DFT results

Formula & Symmetry & System & Theory & Result \\
\hline
LuNi4Sn & F-43m & double counting: fixed, kelvin: 600 & PBEsol+DMFT at 600 K with a fixed double counting & share of the density of states projected onto magnetic ions at the poorer gap edge in dynamical mean-field theory (0 if there is no gap or a wide band sets it) 0.0 % \\
HfMnAl & Amm2 & - & PBEsol+DMFT at 600 K with a fixed double counting & share of the density of states projected onto magnetic ions at the poorer gap edge in dynamical mean-field theory (0 if there is no gap or a wide band sets it) 0.0 %; mean long-time local moment on manganese in dynamical mean-field theory 1.7 μB \\